We ran DFT (r2SCAN) on La2NiAuC (No. 123) and found that its formation energy relative to the convex hull is 38 meV/atom, its atomisation energy per atom is 5.22 eV/atom, its D(E_F) is 0.78 per eV per atom, its unenhanced Sommerfeld coefficient γ is 9.20 mJ/(mol K²), its D_calc is 8.56 g cm⁻³ and its energy of formation including the spin-orbit interaction is -0.517 eV/atom. We ran r2SCAN+U+rVV10 on RbPbMn2Br8 (No. 147) and found that its formation energy relative to the convex hull is 109 meV/atom, its D(E_F) is 0.16 per eV per atom, its unenhanced Sommerfeld coefficient γ is 4.6 mJ/(mol K²), its D_calc is 4.37 g cm⁻³ and its energy of formation including the spin-orbit interaction is -1.117 eV/atom. We ran DFT (r2SCAN) on Zr4FeGa (No. 124) and found that its formation energy relative to the convex hull is 58 meV/atom, its atomisation energy per atom is 5.30 eV/atom, its D(E_F) is 0.81 per eV per atom, its unenhanced Sommerfeld coefficient γ is 11.46 mJ/(mol K²) and its D_calc is 6.87 g cm⁻³. We ran DFT (r2SCAN) on CaRh2IrC (P4/mmm) and found that its formation energy relative to the convex hull is 84 meV/atom, its atomisation energy per atom is 5.76 eV/atom, its D(E_F) is 0.68 per eV per atom, its unenhanced Sommerfeld coefficient γ is 8.05 mJ/(mol K²), its D_calc is 10.51 g cm⁻³ and its energy of formation including the spin-orbit interaction is -0.209 eV/atom. When NbCo2Rh (No. 123) is calculated with DFT (r2SCAN), the formation energy relative to the convex hull is 42 meV/atom, the atomisation energy per atom is 5.53 eV/atom, the D(E_F) is 0.65 per eV per atom, the unenhanced Sommerfeld coefficient γ is 6.12 mJ/(mol K²) and the D_calc is 10.02 g cm⁻³. We ran DFT (r2SCAN) on TiPt14Cu (No. 123) and found that its formation energy relative to the convex hull is 37 meV/atom, its atomisation energy per atom is 5.78 eV/atom, its D(E_F) is 1.14 per eV per atom, its unenhanced Sommerfeld coefficient γ is 43.0 mJ/(mol K²), its D_calc is 19.64 g cm⁻³ and its energy of formation including the spin-orbit interaction is -0.266 eV/atom. When La2IrGe (No. 11) is calculated with DFT (r2SCAN), the formation energy relative to the convex hull is 61 meV/atom, the atomisation energy per atom is 5.57 eV/atom, the D(E_F) is 0.80 per eV per atom, the unenhanced Sommerfeld coefficient γ is 7.48 mJ/(mol K²), the D_calc is 8.69 g cm⁻³ and the energy of formation including the spin-orbit interaction is -0.842 eV/atom. We ran r2SCAN+rVV10 on Sn2Sb (I4/mmm) and found that its formation energy relative to the convex hull is 193 meV/atom, its atomisation energy per atom is 3.06 eV/atom, its D(E_F) is 0.46 per eV per atom, its unenhanced Sommerfeld coefficient γ is 3.27 mJ/(mol K²), its D_calc is 7.34 g cm⁻³ and its energy of formation including the spin-orbit interaction is 0.189 eV/atom. When Mg3RhBi (No. 51) is calculated with DFT (r2SCAN), the formation energy relative to the convex hull is 107 meV/atom, the atomisation energy per atom is 2.85 eV/atom, the D(E_F) is 0.26 per eV per atom, the unenhanced Sommerfeld coefficient γ is 3.05 mJ/(mol K²), the D_calc is 5.90 g cm⁻³ and the energy of formation including the spin-orbit interaction is -0.268 eV/atom. We ran DFT (r2SCAN) on PrTl3 (No. 221) (remark: 4f levels left out) and found that its formation energy relative to the convex hull is 0.0 meV/atom, its D(E_F) is 0.47 per eV per atom, its unenhanced Sommerfeld coefficient γ is 4.48 mJ/(mol K²), its D_calc is 11.19 g cm⁻³ and its energy of formation including the spin-orbit interaction is -0.429 eV/atom. Experimentally, PrTl3 (Pm-3m) has a formation enthalpy of -43.77 kcal/mol (AuCu3 type, 298 K, DTA). We ran DFT (r2SCAN) on Pd3Bi (No. 51) and found that its formation energy relative to the convex hull is 0.0 meV/atom, its atomisation energy per atom is 3.89 eV/atom, its D(E_F) is 0.43 per eV per atom, its unenhanced Sommerfeld coefficient γ is 4.08 mJ/(mol K²), its D_calc is 12.69 g cm⁻³ and its energy of formation including the spin-orbit interaction is -0.180 eV/atom. We ran r2SCAN+rVV10 on Ba6Pt2CuBr3 (No. 12) and found that its formation energy relative to the convex hull is 35 meV/atom, its atomisation energy per atom is 4.11 eV/atom, its D(E_F) is 0.70 per eV per atom, its unenhanced Sommerfeld coefficient γ is 19.9 mJ/(mol K²), its D_calc is 5.87 g cm⁻³ and its energy of formation including the spin-orbit interaction is -1.241 eV/atom.